DFT results

Task: estimate the r²SCAN result for SrMgAl4 [P6/mmm].
Answer: intraband plasma frequency 6.39 eV, square root of the mean-square Fermi velocity 8.60 ×10⁵ m/s, resistivity–mean free path product (ρλ) 11.2 ×10⁻¹⁶ Ω m², minimum unscreened plasma frequency 4.39 eV, highest plasma frequency ωp in any direction 7.19 eV and ρλ along the most favorable axis 9.29 ×10⁻¹⁶ Ω m²

Task: estimate the r²SCAN result for Cr2Pd8V [#12].
Answer: intraband plasma frequency 2.52 eV, square root of the mean-square Fermi velocity 2.06 ×10⁵ m/s, resistivity–mean free path product (ρλ) 17.9 ×10⁻¹⁶ Ω m², minimum unscreened plasma frequency 2.25 eV, highest plasma frequency ωp in any direction 2.73 eV and ρλ along the most favorable axis 15.6 ×10⁻¹⁶ Ω m²

Task: estimate the r²SCAN result for AlInTi4 [#12].
Answer: intraband plasma frequency 2.17 eV, square root of the mean-square Fermi velocity 2.75 ×10⁵ m/s, resistivity–mean free path product (ρλ) 31.2 ×10⁻¹⁶ Ω m², minimum unscreened plasma frequency 1.87 eV, highest plasma frequency ωp in any direction 2.62 eV and ρλ along the most favorable axis 23.7 ×10⁻¹⁶ Ω m²

Q: What does r²SCAN give for γ-Au5Zn8 [I-43m]?
A: The intraband plasma frequency is 5.48 eV, the square root of the mean-square Fermi velocity is 11.2 ×10⁵ m/s and the resistivity–mean free path product (ρλ) is 19.2 ×10⁻¹⁶ Ω m².

Q: What does r²SCAN give for CuInZr [#216]?
A: The intraband plasma frequency is 0.50 eV, the square root of the mean-square Fermi velocity is 2.89 ×10⁵ m/s and the resistivity–mean free path product (ρλ) is 696 ×10⁻¹⁶ Ω m².

Q: What does r²SCAN give for FeInRh4Zn2 [#123]?
A: The intraband plasma frequency is 4.78 eV, the square root of the mean-square Fermi velocity is 5.89 ×10⁵ m/s, the resistivity–mean free path product (ρλ) is 14.3 ×10⁻¹⁶ Ω m², the minimum unscreened plasma frequency is 4.49 eV, the highest plasma frequency ωp in any direction is 4.92 eV and the ρλ along the most favorable axis is 13.8 ×10⁻¹⁶ Ω m².

Task: estimate the r²SCAN+rVV10 result for AuGaSr4 [#123].
Answer: intraband plasma frequency 2.94 eV, square root of the mean-square Fermi velocity 4.36 ×10⁵ m/s, resistivity–mean free path product (ρλ) 28.6 ×10⁻¹⁶ Ω m², minimum unscreened plasma frequency 1.85 eV, highest plasma frequency ωp in any direction 3.35 eV and ρλ along the most favorable axis 22.4 ×10⁻¹⁶ Ω m²

Q: What does r²SCAN give for CoZn8 [#139]?
A: The intraband plasma frequency is 5.35 eV, the square root of the mean-square Fermi velocity is 7.88 ×10⁵ m/s, the resistivity–mean free path product (ρλ) is 15.0 ×10⁻¹⁶ Ω m², the minimum unscreened plasma frequency is 4.77 eV, the highest plasma frequency ωp in any direction is 6.37 eV and the ρλ along the most favorable axis is 11.4 ×10⁻¹⁶ Ω m².